At the r2SCAN level, an isolated Sn solute atom in C54 TiGe2 (Fddd, No. 70) (remark: it replaces Ge; with a chemical potential of 0.0 eV for the replaced atom) shows a solution energy E_sol (elemental solute reference) of 0.64 eV.
According to r2SCAN, an isolated Ti solute atom in FeDyC2 (Amm2, No. 38) (remark: it replaces Fe; with a chemical potential of 0.0 eV for the replaced atom) has a solution energy E_sol (elemental solute reference) of 0.01 eV.
At the r2SCAN level, an isolated Al solute atom in NbP (I41md, No. 109) (remark: it replaces Nb; with a chemical potential of -2.11 eV for the replaced atom) shows a solution energy E_sol (elemental solute reference) of 0.93 eV.
At the r2SCAN level, an isolated Al solute atom in B2 RhFe (Pm-3m, No. 221) (remark: it replaces Fe; with a chemical potential of -0.46 eV for the replaced atom) shows a solution energy E_sol (elemental solute reference) of -2.32 eV.
According to r2SCAN, a dilute substitutional carbon impurity at the boron site in orthorhombic WB (remark: with a chemical potential of -0.66 eV for the replaced atom) has a solution energy E_sol (elemental solute reference) of 2.38 eV.
At the r2SCAN level, an isolated Cr solute atom in TbLiGe (P-62m, No. 189) (remark: it replaces Li; with a chemical potential of -0.42 eV for the replaced atom) shows a solution energy E_sol (elemental solute reference) of 0.18 eV.
According to r2SCAN, an isolated Si solute atom in In2PdCa (Cmcm, No. 63) (remark: it replaces In; with a chemical potential of -0.55 eV for the replaced atom) has a solution energy E_sol (elemental solute reference) of -0.02 eV.
At the r2SCAN level, an isolated Si solute atom in Ta4C3N (Pm-3m, No. 221) (remark: it replaces Ta; with a chemical potential of -1.38 eV for the replaced atom) shows a solution energy E_sol (elemental solute reference) of 1.54 eV.